At the DD-RSH-CAM level, S on P's site in Mg3Si6P8 (P4332) (site 24e at 0.11 0.14 0.38) shows a charge-state transition level (-/+) referenced to the VBM of 2.13 eV and a charge-state transition level (-/+) under the CBM of 0.71 eV.